Computed values

DFT-HSE06 run on tetragonal La₂ScZn [P4mm] (remark: doubtful: it relaxed to a cell whose proportions differ from the given one's by over 8%) finished: volume of the unit cell = 115.8 Å³, number of atoms in the cell = 4
SevenNet-0 (machine-learned potential) run on orthorhombic NiIrGeSi [Pmm2] finished: cell volume V = 55.00 Å³, number of atoms in the cell = 4, volume per atom = 13.75 Å³